First-principles data

- ordered Sn0.8Ge0.2Te (space group I4/mmm): MS0 unit cell volume (20 atoms) 605.5 Å³
- D019 MoIr3: GGA-PBEsol unit cell volume (Z = 2) 113.7 Å³
- BaSrSbI (space group R3m): GGA-PBEsol unit cell volume (hexagonal axes, Z = 3) 492.4 Å³
- YRhNi2 (space group C2/m): PET-OMat-S (machine-learned potential) unit cell volume (8 atoms) 120.5 Å³
- Ba2Ru (space group P63mc): GGA-PBEsol unit cell volume 208.2 Å³, number of atoms in the cell 6
- RbZn2Al2 (space group I4/mmm): PET-OMat-S (machine-learned potential) (remark: doubtful: it relaxed to a cell whose proportions differ from the given one's by over 8%) unit cell volume 242.7 Å³, number of atoms in the cell 10, volume per atom 24.27 Å³
- NbP (space group I41md): DFT-LDA unit cell volume 122.5 Å³, number of formula units Z 4
- SnAs2S6 (space group R3): r2SCAN+rVV10 unit cell volume (hexagonal axes, 27 atoms) 651.5 Å³
- ordered AgIn0.5Al0.5Te2 (space group I-4): PET-OMat-S+D3(BJ) (machine-learned potential) unit cell volume (16 atoms) 507.5 Å³
- Sb2Ga2P3As (space group Pm): GGA-PBEsol unit cell volume 206.1 Å³, number of formula units Z 1
- ordered GaTe0.25Se0.75 (space group R3m): r2SCAN+D3(BJ) unit cell volume (hexagonal axes, 48 atoms) 1249 Å³, volume per atom 26.03 Å³
- B3InP4 (space group P-4m2): GFN1-xTB (tight binding) unit cell volume (8 atoms) 120.2 Å³
- Ni4Pd2Pt (space group Cmmm): r²SCAN unit cell volume (14 atoms) 179.5 Å³
- Sc11CrW12O48 (space group P2/m): r2SCAN+U unit cell volume (72 atoms) 835.9 Å³
- In3Ga2As2PSb2 (space group C2): PET-OMat-S (machine-learned potential) unit cell volume 1166 Å³, number of formula units Z 4
- MoTi2SnS8 (space group P3m1): rVV10 unit cell volume (Z = 1) 247.0 Å³
- ErZn5 (space group P6/mmm): GGA-PBE unit cell volume 104.8 Å³, number of atoms in the cell 6
- Ca2N2I (space group C2/c): PET-OMat-S (machine-learned potential) unit cell volume (Z = 4) 408.4 Å³
- CaPb3O2Po2 (space group Imma): HSE unit cell volume (32 atoms) 870.0 Å³
- InAl2P3 (space group P3m1): GFN1-xTB (tight binding) unit cell volume (6 atoms) 138.6 Å³, volume per atom 23.10 Å³
- Cs2NaCrI6 (space group P-3m1): PET-OMat-S (machine-learned potential) unit cell volume 465.8 Å³, number of atoms in the cell 10
- fluorite-type cobalt disilicide (space group Fm-3m): GFN1-xTB (tight binding) unit cell volume (Z = 4) 164.1 Å³
- ordered W0.5Mo0.5PI (space group P-6m2): DFT-LDA unit cell volume 115.9 Å³, number of atoms in the cell 6
- yttrium oxide iodide (space group P4/nmm): r2SCAN+D4 unit cell volume 143.7 Å³, number of atoms in the cell 6, volume per atom 23.95 Å³
- Rh2SbAsSe2 (space group P21): TM unit cell volume 223.0 Å³, number of formula units Z 2, volume per atom 18.59 Å³
- CoNi2ZnN (space group P4/mmm): r²SCAN unit cell volume 51.85 Å³, number of atoms in the cell 5
- Ag2AuSn5P6 (space group P-3m1): r²SCAN unit cell volume (14 atoms) 305.5 Å³, volume per atom 21.82 Å³
- Ti6CuP2 (space group P-62m): PET-MAD-S 1.6 (machine-learned potential) unit cell volume (9 atoms) 134.5 Å³
- Na2ZrCl6 (space group P321): r²SCAN unit cell volume 717.9 Å³, number of formula units Z 3
- CdInScO4 (space group R3m): GGA-PBEsol unit cell volume (hexagonal axes, Z = 3) 288.0 Å³, volume per atom 13.71 Å³
- Pt7Au2 (space group P-31m): GGA-PBEsol unit cell volume (9 atoms) 138.8 Å³
- ordered MgTe0.25Se0.75 (space group R-3m): r2SCAN+rVV10 unit cell volume (hexagonal axes) 520.3 Å³, number of atoms in the cell 24